First-principles data

r2SCAN+rVV10 gives PdPtS4 (C2/m) a monolayer IP of 6.64 eV, a monolayer electron affinity χ of 5.30 eV, a layer thickness d (between outermost atomic centres) of 2.51 angstrom, a strain ε of the layer when freed from the bulk of -0.2 %, a d_interlayer (bulk) of 5.52 angstrom and a nearest atom-pair distance across the interlayer gap of 3.63 angstrom.